Computed values

CrGe (P213) by PBEsol+DMFT => γ 19.934 mJ/(mol K²)
C32H22CuN8O4S4 (P1) by PBEsol+DMFT => γ 41.46 mJ/(mol K²)
Mo3GeSi5 (I4mm), +1% biaxial strain in the (110) plane by PBEsol+DMFT => γ 1.917 mJ/(mol K²)
GdTiO3 (Pnma), (001) surface, 8.0 Å film by PBEsol+DMFT => γ 18.305 mJ/(mol K²)
TiPtGa (P63/mmc), (11-20) surface, 4.4 Å film by PBEsol+DMFT => γ 6.996 mJ/(mol K²)
CoSn4 (Ccce) by PBEsol+DMFT => γ 5.510 mJ/(mol K²)
Al3Rh2 (P-3m1) by PBEsol+DMFT => γ 7.180 mJ/(mol K²)
Ti2WFe3 (P4/mmm) by PBEsol+DMFT => γ 42.714 mJ/(mol K²)
rhombohedral V2O3, -2.4% biaxial strain in the (10-10) plane by PBEsol+DMFT => γ 77.75 mJ/(mol K²)
RhPd4Zn5 (P4/mmm), +3% uniaxial strain along [001], other dimensions held by PBEsol+DMFT => γ 8.09 mJ/(mol K²)
Ca2CoPt3 (R-3m) by PBEsol+DMFT (remark: not the ground state) => γ 13.638 mJ/(mol K²)
Nb3W4Mo4, (100) film, about 14 Å thick (on the ordered crystal's own axes), with Ta for the outermost W by PBEsol+DMFT => γ 23.02 mJ/(mol K²)
MoMnAs (F-43m), (110) surface, 7.9 Å film by PBEsol+DMFT => γ 13.086 mJ/(mol K²)
PtCo4Ni3 (P3m1) by PBEsol+DMFT => γ 111.84 mJ/(mol K²)
gamma-MoC by PBEsol+DMFT => γ 1.032 mJ/(mol K²) [lab value: MoC (phase not stated): Sommerfeld coefficient 4.4 mJ/(mol K²) (nearly stoichiometric, composition closest to 1:1)]
Ni2Ag2SnSb (P4mm) by PBEsol+DMFT => γ 7.956 mJ/(mol K²)
RhCu4 (I4/m) by PBEsol+DMFT => γ 4.940 mJ/(mol K²)
Sc2Ru3Ir (R-3m) by PBEsol+DMFT => γ 13.998 mJ/(mol K²)
hexagonal CoNiP (P-62m) by PBEsol+DMFT => γ 6.816 mJ/(mol K²)
Hf2Zr2NbS10 (P3m1) by PBEsol+DMFT => γ 8.37 mJ/(mol K²)
WNbGe2 (P-6m2) by PBEsol+DMFT => γ 6.556 mJ/(mol K²)
Ni4BSi (P4/mmm) by PBEsol+DMFT => γ 5.952 mJ/(mol K²)
Ru4Ni5 (I4/mmm), on the lattice of Fe4Ni5 by PBEsol+DMFT => γ 38.727 mJ/(mol K²)
CoNi4Cu2 (C2/m) by PBEsol+DMFT => γ 118.02 mJ/(mol K²)